With r²SCAN+D3(BJ), we obtain for Na3ReO4 (No. 121) a unit cell volume of 218.3 Å³ and a number of formula units Z of 2.

Calculations on TaTi2NbO8 (Pmmm) with DFT-PBEsol (remark: doubtful) yield a volume of the unit cell of 132.6 Å³ and a number of formula units Z of 1.

Calculations on Hf4Si3Ge (No. 10) with DFT-PBEsol yield a unit cell volume (8 atoms) of 139.8 Å³ and a volume per atom of 17.47 Å³.

Calculations on rock-salt aluminum nitride with DFT-PBEsol yield a unit cell volume (8 atoms) of 66.20 Å³.

Calculations on zinc oxide (ZnO) (No. 160) with DFT-PBEsol yield a volume of the conventional unit cell (hexagonal axes) of 211.9 Å³, a number of atoms in the cell of 18 and a volume per atom of 11.77 Å³.

With r²SCAN+U, we obtain for Fe4B6O13 (No. 8) a volume of the conventional unit cell (Z = 2) of 527.2 Å³.

Calculations on HgNiC4N4S4 (No. 82) with DFT-r2SCAN yield a volume of the conventional unit cell (28 atoms) of 584.9 Å³ and a volume per atom of 20.89 Å³.

With r²SCAN+rVV10, we obtain for Mg8InBi6 (No. 148) a unit cell volume (hexagonal axes) of 1271 Å³ and a number of atoms in the cell of 45.

With DFT-r2SCAN, we obtain for Ag2InGaO4 (No. 164) a unit-cell volume of 106.8 Å³ and a number of atoms in the cell of 8.

Calculations on Cu2HgS2 (No. 14) with DFT-r2SCAN yield a cell volume of 176.0 Å³ and a number of formula units Z of 2.

With DFT-r2SCAN, we obtain for FeNi6Sb (P4/mmm) a unit cell volume (Z = 1) of 94.08 Å³ and a volume per atom of 11.76 Å³.

With DFT-r2SCAN, we obtain for K2CuAuCl6 (No. 139) a volume of the conventional unit cell (Z = 2) of 514.3 Å³.